{"compound": "Lu2HfSnS6", "space_group": "Pm", "method": "r2SCAN+rVV10", "volume of the conventional unit cell (20 atoms) [Å³]": 452.8}
{"compound": "PbSi3CGe3", "space_group": "Pmm2", "method": "DFT-r2SCAN", "volume of the conventional unit cell [Å³]": 162.7, "number of formula units Z": 1, "volume per atom [Å³]": 20.33}